Simulation summary

AlAs4GaIn2 (space group P-42m, tetragonal) by DFT (r2SCAN) -> unit cell volume 204.0 Å³, number of formula units Z 1
BaCs6F8 (space group Fm-3m, cubic) by DFT (r2SCAN) -> unit cell volume 1733 Å³, number of formula units Z 4
InLa3Mg3Pd2 (space group P-62m, hexagonal) by DFT-PBEsol -> unit cell volume (Z = 1) 218.7 Å³
O2SSm2 (space group P-3m1, trigonal) by PET-OMat-S (machine-learned potential) -> unit cell volume (5 atoms) 89.74 Å³
GaMoTa (space group I4mm, tetragonal) by hybrid DFT (HSE06) -> unit cell volume 96.63 Å³, number of formula units Z 2
cubic LaAlO3 (space group Pm-3m) by DFT (r2SCAN) -> unit cell volume (Z = 1) 54.18 Å³
Cu13Ge2 (space group C2/m) by DFT (r2SCAN) -> unit cell volume (Z = 2) 357.6 Å³, volume per atom 11.92 Å³
Al2LiMg2PTe4 (space group C2, monoclinic) by DFT (r2SCAN) -> unit cell volume (20 atoms) 583.0 Å³, volume per atom 29.15 Å³
Cd2SeTe (space group P4/mmm, tetragonal) by r2SCAN+rVV10 -> unit cell volume 101.3 Å³, number of formula units Z 1
rock-salt RbBr (space group Fm-3m) by DFT (r2SCAN) -> unit cell volume (Z = 4) 332.1 Å³
CdS3SeZn3 (space group Amm2, orthorhombic) by hybrid DFT (HSE06) -> unit cell volume 353.2 Å³, number of formula units Z 2
Cl6CsRbSn (space group F-43m, cubic) by DFT (LDA) -> unit cell volume 972.9 Å³, number of formula units Z 4
Hf2ZrSnS8 (space group P2/m) by rev-vdW-DF2 -> unit cell volume 270.6 Å³, number of atoms in the cell 12
BiO4Sc (space group C2/c, monoclinic) by DFT (r2SCAN) -> unit cell volume (Z = 4) 287.5 Å³, volume per atom 11.98 Å³
AlMoW2 (space group P42/mmc, tetragonal) by DFT (r2SCAN) -> unit cell volume (8 atoms) 122.2 Å³
Br3Hg3Sb (space group Pm, monoclinic) by r2SCAN+rVV10 -> unit cell volume 235.3 Å³, number of atoms in the cell 7
SiZn2 (space group Fm-3m, cubic) by TM -> unit cell volume 193.5 Å³, number of formula units Z 4
La4O (space group Pm-3m) by DFT-PBEsol -> unit cell volume 132.5 Å³, number of atoms in the cell 5
Heusler Co2HfSn by DFT (r2SCAN) -> unit cell volume (Z = 4) 240.8 Å³, volume per atom 15.05 Å³
BrSZr (space group Pmmn, orthorhombic) by rev-vdW-DF2 -> unit cell volume 144.4 Å³, number of atoms in the cell 6, volume per atom 24.06 Å³
AsBa2 (space group P-3m1, trigonal) by DFT (r2SCAN) -> unit cell volume 325.9 Å³, number of atoms in the cell 6
Mg3S2Te2Zn (space group Pmm2, orthorhombic) by PET-MAD-S 1.6 (machine-learned potential) -> unit cell volume 213.9 Å³, number of formula units Z 1
C5GeSn2 (space group Pm, monoclinic) by PET-MAD-S 1.6 (machine-learned potential) -> unit cell volume 122.6 Å³, number of formula units Z 1
Pd3S3Se2W (space group Cm, monoclinic) by hybrid DFT (HSE06) -> unit cell volume 339.6 Å³, number of atoms in the cell 18
AsPtU (space group P63/mmc, hexagonal) by DFT (r2SCAN) -> unit cell volume 251.9 Å³, number of atoms in the cell 12
Sn5Ge4Si (space group R3m) by GFN1-xTB (tight binding) -> unit cell volume (hexagonal axes) 853.7 Å³, number of atoms in the cell 30, volume per atom 28.46 Å³
BiCa2Sb2 (space group C2/m, monoclinic) by PET-OMat-S (machine-learned potential) -> unit cell volume (10 atoms) 309.3 Å³
BBiO3 (space group P21/c, monoclinic) by DFT (r2SCAN) -> unit cell volume 262.6 Å³, number of atoms in the cell 20
BiCaLi (space group P63mc, hexagonal) by r2SCAN+D3(BJ) -> unit cell volume (Z = 2) 190.0 Å³
AlAs2Ga2N (space group I-4m2, tetragonal) by DFT-PBEsol -> unit cell volume 220.9 Å³, number of formula units Z 2
CuO2Zn (space group Pmma, orthorhombic) by rev-vdW-DF2 -> unit cell volume 100.2 Å³, number of atoms in the cell 8, volume per atom 12.53 Å³
In6AlGaS8 (space group Amm2) by DFT (r2SCAN) -> unit cell volume 826.1 Å³, number of formula units Z 2